Calculated properties

At the PBEsol level, SrMgS2 (space group P4/mmm, No. 123) shows a volume of the unit cell of 90.88 Å³ and a number of atoms in the cell of 4.
According to r2SCAN, Sr4Zn4Bi3AsF4 (space group I4mm) has a volume of the unit cell of 700.8 Å³ and a number of formula units Z of 2.
At the r²SCAN+rVV10 level, KZnBi (space group P-6m2, No. 187) shows a volume of the unit cell of 99.18 Å³ and a number of formula units Z of 1.
According to PBE+D3, ordered Ga0.5Al0.5Bi (space group R3m, No. 160) has a volume of the unit cell (hexagonal axes) of 396.8 Å³ and a number of atoms in the cell of 12.
At the r2SCAN level, Cs3Rb2CuBi2 (space group R-3m, No. 166) shows a volume of the unit cell (hexagonal axes, 24 atoms) of 1063 Å³.
At the PBEsol level, WZnAl2 (space group I-4m2, No. 119) shows a volume of the unit cell of 115.2 Å³, a number of atoms in the cell of 8 and a volume per atom of 14.40 Å³.
At the r2SCAN level, SrAc2O4 (space group R3m, No. 160) shows a volume of the unit cell (hexagonal axes) of 389.3 Å³ and a number of formula units Z of 3.
According to r2SCAN, cubic PbTiO3 (space group Pm-3m) has a volume of the unit cell of 61.14 Å³ and a number of atoms in the cell of 5.